Simulation summary

Calculations on Na2BaSrB2O6 in C2/m, monoclinic (ordering with C2/m symmetry, 40% of pairs unlike) with r2SCAN yield a ΔE relative to the Cm configuration of -0.505 meV atom⁻¹.

With r2SCAN, we obtain for a random solid solution of (Co0.75Rh0.25)2MnGe in Fm-3m, cubic an energy of mixing of 7.5 meV atom⁻¹, a regular solution parameter Ω of 0.080 eV per shared site, a total spin moment per atom of 1.26 μ_B/atom, a volumetric mass density of 9.15 g cm⁻³ and an excess volume relative to Vegard's law of 0.9 %.

With HSE06, we obtain for a N-for-O substitution neighboring a B-for-Mg substitution in MgO (remark: B_Mg–N_O(+4) has rearranged away from the named sites; B_Mg–N_O(+4) may not be converged; N_O(+4) may not be converged) a pairing energy for p-type limit, E_F = E_v (positive means attraction) of 3.20 eV.

With r2SCAN with spin–orbit coupling, we obtain for electrons in BiSc3S6 in P21/m an absolute Seebeck coefficient S(T = 600 K) at doping level N = 1e+18 cm⁻³ of -658 μV K⁻¹, an absolute Seebeck coefficient S(T = 600 K) at doping level N = 1e+19 cm⁻³ of -460 μV K⁻¹, an absolute Seebeck coefficient S(T = 600 K) at doping level N = 1e+20 cm⁻³ of -266 μV K⁻¹ and an absolute Seebeck coefficient S(T = 600 K) at doping level N = 1e+21 cm⁻³ of -95 μV K⁻¹.

With HSE06, we obtain for the (310) surface of cubic PbTiO3 in Pm-3m (ending in half a plane of O over PbTiO, from the bulk band edges) a surface electron affinity (EA) of 3.36 eV.

Calculations on SrCa2Pd3Pt6 in R-3m, rhombohedral with r2SCAN yield a Re(ε) at 633 nm of -9.2 and an ε″(633 nm) of 24.

With r2SCAN+U+rVV10, we obtain for V3SBr7 in Cm, monoclinic a m_e* of 10.00 m₀.

Calculations on BaMg2PtGe in I4mm, tetragonal with r2SCAN yield a maximum ρλ over the transport axes of 27.7 ×10⁻¹⁶ Ω m².

With r2SCAN, we obtain for ScZr3Ir4 in Pmmm, orthorhombic an unscreened Drude plasma energy of 5.61 eV, a smallest principal value of unscreened ħω_p of 4.49 eV, a lowest plasmon energy of 14.01 eV, a solar-weighted absorptance of an optically thick sample of 41 %, a light transmittance τ_v of a 10 nm layer of 23 % and a width of the energy range where the principal components of Re ε differ in sign of 0.00 eV.

With r2SCAN, we obtain for CaIrAs in Pnma a rigidity modulus of 64 GPa and an elastic modulus of 160 GPa.

With HSE06 with spin–orbit coupling, we obtain for GeS in P21/m, monoclinic a S (undoped, highest-σ direction, 300 K) of -71 μV K⁻¹, a S (undoped, highest-σ direction, 600 K) of -40 μV K⁻¹, a S (undoped, highest-σ direction, 900 K) of -25 μV K⁻¹, an intrinsic thermopower along the second most conductive direction at 300 K of -27 μV K⁻¹, an intrinsic thermopower along the second most conductive direction at 600 K of -29 μV K⁻¹ and an intrinsic thermopower along the second most conductive direction at 900 K of -41 μV K⁻¹.

Calculations on ErCd2 in P6/mmm with r2SCAN yield a minimum Cd–Cd interatomic distance of 2.82 angstrom and a minimum erbium–cadmium bond distance d_min of 3.30 angstrom.

With r2SCAN, we obtain for Ba2BiRhO6 in Fm-3m, cubic a reflectivity at 450 nm of 38 %, a reflectivity at 550 nm of 38 %, a reflectivity at 633 nm of 36 % and a reflectivity at 650 nm of 35 %.

Calculations on CaLa2SnO6 in R3, rhombohedral (lattice parameters set to PbLa2SnO6 values) with r2SCAN yield a softest optical mode frequency at q = 0 (negative if unstable) of 104.9 cm⁻¹, a direction-averaged optical dielectric constant of 4.011, an isotropically averaged refractive index n(λ → ∞) of 2.003 and an extraordinary minus ordinary refractive index of -0.044.

With r2SCAN, we obtain for Pd5AgAu12 in C2/m, monoclinic a density of states at the Fermi level of 0.30 per eV per atom.

Calculations on RhPt2 in P-3m1, trigonal with r2SCAN+rVV10 (remark: the magnetic order is undecided) yield a maximum on-site magnetic moment of 1.01 μB, a saturation magnetization of 0.00 T, a magnitude of the spin polarization at the Fermi level of 0.00 % and an E(lowest non-FM order) − E(FM) of -3 meV per magnetic atom.

With r2SCAN, we obtain for K2BaTa2O7 in I4/mmm, tetragonal (at T = 600 K) a κ_ph of 3.1 W/(m·K), a phonon thermal conductivity of the isotopically pure crystal of 3.1 W/(m·K), a lattice thermal conductivity of a polycrystal with 100 nm grains of 2.6 W/(m·K), a lattice thermal diffusivity of 1.2 mm²/s, a volumetric heat capacity at constant volume of 2.65 MJ/(m³ K) and a heat-capacity-weighted anharmonic linewidth (% of frequency) of 4.7.

Calculations on SnSiGe4N8 in Pm with LDA yield a calculated band gap of 2.52 eV.

With r2SCAN, we obtain for a neutral vacancy on the N sublattice in BaN2 in C2/c, monoclinic (μ_N at the N-rich limit) an E_form of 1.60 eV.

Calculations on hole carriers in lucabindiite (KAs4O6Cl) with r2SCAN with spin–orbit coupling yield an absolute Seebeck coefficient S(T = 600 K) at doping level N = 1e+18 cm⁻³ of 762 μV K⁻¹, an absolute Seebeck coefficient S(T = 600 K) at doping level N = 1e+19 cm⁻³ of 564 μV K⁻¹, an absolute Seebeck coefficient S(T = 600 K) at doping level N = 1e+20 cm⁻³ of 365 μV K⁻¹ and an absolute Seebeck coefficient S(T = 600 K) at doping level N = 1e+21 cm⁻³ of 169 μV K⁻¹.

With r2SCAN+DMFT at 600 K with a fixed double counting, paramagnetic, we obtain for Co6RhPt in Fm-3m, cubic (double counting: fixed, bands: r2scan, kelvin: 600) a DMFT gap in the paramagnetic phase of 0.0 eV, a maximum single-axis long-lived local moment of the paramagnetic phase from DMFT of 0.69 μB and a largest instantaneous local magnetic moment along one axis from DMFT of 1.60 μB.

With r2SCAN with HSE06 band edges, we obtain for Zr3Bi on amorphous HfO2 (remark: a learned potential made the glass; doubtful) a hole injection barrier of 4.30 eV.

With r2SCAN with HSE06 band edges, we obtain for a vacancy on the N sublattice in orthorhombic BeSiN2 (4a (0.08, 0.62, 0.37), allowed μ_i giving the lowest defect ΔH_f) a formation energy for E_F in the middle of the band gap of 2.35 eV.

With r2SCAN with spin–orbit coupling, we obtain for Al2GeTe in I-42d, tetragonal an intrinsic S at T = 900 K (DOS scattering model) of -80 μV K⁻¹.